crystal & space group & case & method & remark & result & measured \\
\hline
HfAc2CaS6 & No. 14 & - & r²SCAN & - & theoretical density 5.66 g/cm3; E_hull (compound itself excluded from the hull) -8 meV atom⁻¹; cohesion energy 5.65 eV atom⁻¹ & - \\
cubic BAs & F-43m & +3.6% uniaxial strain along [111] & PET-MAD-S 1.6 (machine-learned potential) & - & min. optical phonon freq. at Γ (imag. as negative) 632.3 cm-1; average lattice thermal conductivity at 300 K 1024 W/(m K); κ_L perpendicular to c at 300 K 1044 W/(m K); κ_ph ∥ c at 300 K 983.3 W/(m K); κ_l,avg (300 K, no isotope scattering) 1166 W/(m K) & unstrained BAs (F-43m): thermal conductivity = 1000 W/(m K); unstrained BAs (zincblende, F-43m): thermal conductivity = 1260 W/(m K) (single crystal, 298 K, isotopically pure 10B, highest of many spots, time-domain thermoreflectance), thermal conductivity = 1300 W/(m K) (single crystal, 298 K) \\
B2NP & No. 156 & - & GGA-PBEsol & - & m_e* 0.41 m_e & - \\
Mn(HCO3)2 & No. 14 & - & r2SCAN+U+rVV10 & - & mean atomic volume 9.3 A^3/atom & - \\
TiScGe2 & No. 38 & - & r²SCAN & - & net spin moment 0.00 μ_B/atom & - \\
GeZrO4 & No. 65 & ε_[010] = -1%, uniaxial & GGA-PBEsol & - & ε_s 23.5 & - \\
Al3Sb2As & No. 119 & - & GGA-PBEsol & - & speed of sound (shear waves, polycrystal) 2.772 km s⁻¹; elastic Debye temperature θ_D 305.9 K & - \\
MnSrGe & No. 38 & - & r²SCAN & - & theoretical density 4.85 g/cm3; E_hull (compound itself excluded from the hull) 79 meV atom⁻¹; cohesion energy 3.46 eV atom⁻¹; density of states at the Fermi level 0.38 per eV per atom & - \\
AcF3 & P63/mmc & - & r2SCAN+rVV10 & - & theoretical VBM–CBM gap 7.75 eV & - \\
CaZnTi2O6 & P4/mmm & - & GGA-PBE & doubtful & harmonic mean of the directional hole effective masses 1.441 m_e & - \\
ScInSe2 & R-3m & - & r²SCAN & - & mean atomic volume 25.5 A^3/atom & - \\
Pb3O2(CO3) & Pnma & - & r2SCAN+rVV10 & - & formation energy from the elements -1.42 eV atom⁻¹ & - \\